Simulation summary

intermetallic Mg2LiNi in P4/mmm; PBEsol; unit-cell volume (4 atoms) 62.30 Å³